DFT results

amorphous Zn0.66Ga0.17Ge0.17O1.26 / r2SCAN+rVV10 (remark: a learned potential made the glass) / harmonic heat capacity at 500 K 0.578 J/(g K) / harmonic heat capacity at 600 K 0.596 J/(g K)
rhombohedral AlBN2 [R3m] / rMGGAC / calculated minimum direct band gap 4.882 eV